First-principles data

Formula; Symmetry; System; Method; Result
Ti3PtBa4O12; P3m1, #156; -; r²SCAN; volume 13.3 Å^3/atom
CrTl2RbCl6; P21/c, #14; -; r2SCAN+U+rVV10; "distance between the nearest chromium and chlorine atoms 2.36 Å; distance between the nearest thallium and chlorine atoms 3.09 Å; distance between the nearest rubidium and chlorine atoms 3.15 Å"
Sr3ScCrO6; R-3c; at 300 K; r2SCAN+U; "third- to second-order force ratio F3/F2 in percent at classical thermal displacements 13; percentage share of four-phonon interactions in the scattering of heat-conducting phonons 6; wave-like tunneling share of κL in percent 11"
PdCo2Se4; P1, #1; Cm order; HSEsol; density of electronic states g(E) within roughly 0.4 eV on either side of the Fermi level 0.278 states/eV per atom